Computed values

Compound & Symmetry & Case & Functional & Electron-phonon resistivity at 300 K [μΩ·cm] & measured \\
\hline
InAlNSb & #160 & - & PBEsol & 42.1 & - \\
titanium & #191 & under 8 GPa & r2SCAN & 47.7 & Ti (P63/mmc) at ambient pressure: resistivity = 42 μΩ cm (bulk) \\
PtCu3 & #47 & - & PBEsol & 3.3 & PtCu3 (disordered fcc (A1), Fm-3m): resistivity = 1.8 μΩ cm (298 K, phonon part only, residual resistivity subtracted) \\
MgPdAg & #99 & - & r2SCAN & 4.1 & - \\
elemental silver & #225 & -0.75% isotropic strain within the (001) plane & PBEsol & 1.6 & unstrained Ag (cubic, Fm-3m): resistivity = 1.59 μΩ cm (293 K) \\
YInAl2 & #123 & - & PBEsol & 10.3 & - \\
SrIn2 & #194 & - & r2SCAN & 43.0 & - \\
NbTc2Ge & #225 & - & r2SCAN & 13.2 & - \\